compound & symmetry & case & method & electronic DOS in a window of about ±0.2 eV centered on the Fermi energy [states/eV per atom] & spin polarization near E$_F$ [%] & largest local spin magnetic moment μ$_{spin}$ [μ_B] \\
\hline
VSn$_2$SSe$_5$ & P3m1 & at the lattice parameters of TaSn$_2$SSe$_5$ & r²SCAN+D3(BJ) & 0.280 & 80.29 & 1.486 \\